We ran DFT (PBEsol) on Li3NbO8 (I-42m) and found that its shear modulus (Hill average) is 28.90 GPa, its Young's modulus (Hill average) is 73.55 GPa, its elastic constant C11 is 146.6 GPa, its elastic constant C12 is 32.72 GPa and its elastic constant C13 is 23.29 GPa.